Simulation summary

Calculations on TaNbSi2P2 (P4mm, tetragonal) with DFT (r2SCAN) yield an energy above hull of 22 meV/atom, a cohesive energy of 5.77 eV/atom, a states at Fermi level of 0.24 per eV per atom, an unenhanced Sommerfeld coefficient of 3.36 mJ/(mol K²), a density of 7.17 g/cm³ and a formation energy with spin-orbit coupling of -0.687 eV/atom.

With PBEsol+DMFT, we obtain for CrTi3C2N2 (P3m1, trigonal) an electronic heat capacity coefficient γ of 23.768 mJ/(mol K²).

Calculations on Mn3Fe (Pm-3m) with DFT (PBEsol) yield a mean linear thermal expansion coefficient at 300 K of 9.023 10⁻⁶/K, a mean Grüneisen parameter at 300 K of 2.178, a heat capacity at constant pressure at 300 K of 97.84 J/(mol K) and an entropy at 298.15 K of 112.80 J/(mol K).

With DFT (r2SCAN), we obtain for Ca3Y3Sn4 (Amm2, orthorhombic) an energy above hull of 92 meV/atom, a cohesive energy of 3.91 eV/atom, a states at Fermi level of 0.51 per eV per atom, an unenhanced Sommerfeld coefficient of 12.1 mJ/(mol K²), a density of 4.84 g/cm³ and a formation energy with spin-orbit coupling of -0.744 eV/atom.

With r²SCAN+rVV10, we obtain for Ba3In2As4 (C2/m, monoclinic) an isochoric heat capacity (50 K) of 112.5 J/(mol K), an isochoric heat capacity (100 K) of 180.0 J/(mol K), an isochoric heat capacity (200 K) of 211.5 J/(mol K), an isochoric heat capacity (298 K) of 218.7 J/(mol K), an isochoric heat capacity (600 K) of 223.2 J/(mol K) and an isochoric heat capacity (1000 K) of 224.1 J/(mol K).

Experimentally, AlP (zincblende, F-43m) has a standard entropy of 47.3 J/(mol K) (298.15 K). Calculations on NiAs-type aluminium phosphide (AlP) (P63/mmc, hexagonal) (temperature: 300) with PET-OMAD, anharmonic (SCPH), at 300 K, on a structure that the potential relaxed and DFT didn't yield a volume at 300 K by SCPH in a learned potential of 16.13 Å³ per atom and a vibrational entropy at 300 K by SCPH in a learned potential of 48.2 J/(mol K).

Calculations on Rh3Pd2Pt3 (C2/m) with DFT (r2SCAN) yield an energy above hull of 41 meV/atom, a cohesive energy of 5.19 eV/atom, a states at Fermi level of 1.51 per eV per atom, an unenhanced Sommerfeld coefficient of 28.48 mJ/(mol K²), a density of 15.65 g/cm³ and a formation energy with spin-orbit coupling of 0.003 eV/atom.

Calculations on MgNiCu14 (Amm2, orthorhombic) with DFT (r2SCAN) yield an energy above hull of 33 meV/atom, a cohesive energy of 3.80 eV/atom, a states at Fermi level of 0.28 per eV per atom, an unenhanced Sommerfeld coefficient of 10.6 mJ/(mol K²) and a density of 8.64 g/cm³.

With PBEsol+DMFT, we obtain for a monoclinic NiCo2Se4(001) slab (5.3 Å film) an electronic heat capacity coefficient γ of 22.603 mJ/(mol K²).

With PET-OMAD-S (machine-learned potential), we obtain for Sc6Sn2O (Fm-3m, cubic) a lowest optical phonon at the zone centre (negative if imaginary) of 110.0 cm⁻¹, a mean linear thermal expansion coefficient at 300 K of 12.01 10⁻⁶/K, a mean Grüneisen parameter at 300 K of 1.489, a heat capacity at constant pressure at 300 K of 209.70 J/(mol K) and an entropy at 298.15 K of 266.76 J/(mol K).

Calculations on iron tetrafluoride (FeF4) (P21/c, monoclinic) with r²SCAN+U+rVV10 yield an isochoric heat capacity (50 K) of 19.0 J/(mol K), an isochoric heat capacity (100 K) of 48.0 J/(mol K), an isochoric heat capacity (200 K) of 83.5 J/(mol K), an isochoric heat capacity (298 K) of 100.0 J/(mol K), an isochoric heat capacity (600 K) of 117.0 J/(mol K) and an isochoric heat capacity (1000 K) of 122.0 J/(mol K).

With DFT (r2SCAN), we obtain for VRh4Ir (Cmmm) an energy above hull of 0.0 meV/atom, a cohesive energy of 5.92 eV/atom, a states at Fermi level of 0.62 per eV per atom, an unenhanced Sommerfeld coefficient of 8.70 mJ/(mol K²), a density of 13.3 g/cm³ and a formation energy with spin-orbit coupling of -0.328 eV/atom.

Calculations on ordered Al0.5Ga0.5N (Pmn21, orthorhombic) with DFT (r2SCAN) yield a lowest optical phonon at the zone centre (negative if imaginary) of 155.8 cm⁻¹, a mean linear thermal expansion coefficient at 300 K of 3.204 10⁻⁶/K, a mean Grüneisen parameter at 300 K of 0.797, a heat capacity at constant pressure at 300 K of 32.48 J/(mol K) and an entropy at 298.15 K of 25.68 J/(mol K).

With DFT (r2SCAN), we obtain for CaCu4As2 (R-3m, rhombohedral) an energy above hull of 15 meV/atom, a cohesive energy of 3.75 eV/atom, a states at Fermi level of 0.19 per eV per atom, an unenhanced Sommerfeld coefficient of 3.08 mJ/(mol K²) and a density of 6.65 g/cm³.

With DFT (r2SCAN), we obtain for V6PdSn (Pm-3, cubic) an energy above hull of 57 meV/atom, a cohesive energy of 4.53 eV/atom, a states at Fermi level of 1.16 per eV per atom, an unenhanced Sommerfeld coefficient of 21.84 mJ/(mol K²), a density of 7.46 g/cm³ and a formation energy with spin-orbit coupling of -0.102 eV/atom.

With DFT (r2SCAN), we obtain for mercury pyroantimonate (Hg2Sb2O7) (Fd-3m, cubic) a vibrational entropy (50 K) of 25 J/(mol K), a vibrational entropy (100 K) of 75 J/(mol K), a vibrational entropy (200 K) of 169 J/(mol K), a vibrational entropy (298 K) of 248 J/(mol K), a vibrational entropy (600 K) of 414 J/(mol K) and a vibrational entropy (1000 K) of 548 J/(mol K).

Calculations on Sc6Ir5In (Immm, orthorhombic) with DFT (r2SCAN) yield an energy above hull of 49 meV/atom, a cohesive energy of 6.17 eV/atom, a states at Fermi level of 0.20 per eV per atom, an unenhanced Sommerfeld coefficient of 5.8 mJ/(mol K²), a density of 10.73 g/cm³ and a formation energy with spin-orbit coupling of -0.970 eV/atom.

With PBEsol+DMFT, we obtain for HfV2C2 (R-3m, rhombohedral) an electronic heat capacity coefficient γ of 6.145 mJ/(mol K²).

With DFT (r2SCAN), we obtain for Li2AgIn8 (P4/mmm, tetragonal) an energy above hull of 20 meV/atom, a cohesive energy of 2.44 eV/atom, a states at Fermi level of 0.39 per eV per atom, an unenhanced Sommerfeld coefficient of 10.0 mJ/(mol K²) and a density of 6.69 g/cm³.

Calculations on WCo2 (Fd-3m, cubic) with PBEsol+DMFT yield an electronic heat capacity coefficient γ of 17.313 mJ/(mol K²).

With DFT (r2SCAN), we obtain for Fe4SnP12 (Im-3, cubic) an energy above hull of 124 meV/atom, a cohesive energy of 3.92 eV/atom, a states at Fermi level of 0.18 per eV per atom, an unenhanced Sommerfeld coefficient of 7.1 mJ/(mol K²), a density of 4.95 g/cm³ and a formation energy with spin-orbit coupling of -0.236 eV/atom.

With DFT (r2SCAN), we obtain for Y4Sc2Zn3C3 (C2/c, monoclinic) an energy above hull of 97 meV/atom, a cohesive energy of 4.72 eV/atom, a states at Fermi level of 0.62 per eV per atom, an unenhanced Sommerfeld coefficient of 17.5 mJ/(mol K²) and a density of 4.85 g/cm³.

Calculations on vanadium diphosphide (VP2) (C2/m, monoclinic) with DFT (r2SCAN) yield a lowest optical phonon at the zone centre (negative if imaginary) of 224.6 cm⁻¹, a mean linear thermal expansion coefficient at 300 K of 6.889 10⁻⁶/K, a mean Grüneisen parameter at 300 K of 1.293, a heat capacity at constant pressure at 300 K of 63.06 J/(mol K) and an entropy at 298.15 K of 55.95 J/(mol K).

Calculations on magnesium germanium nitride (MgGeN2) (P3m1, trigonal) with DFT (PBEsol) yield a lowest optical phonon at the zone centre (negative if imaginary) of 153.9 cm⁻¹, a mean linear thermal expansion coefficient at 300 K of 5.196 10⁻⁶/K, a thermal expansion coefficient across the c axis at 300 K of 5.827 10⁻⁶/K, a thermal expansion coefficient along the c axis at 300 K of 3.935 10⁻⁶/K, a mean Grüneisen parameter at 300 K of 0.887 and a heat capacity at constant pressure at 300 K of 70.68 J/(mol K).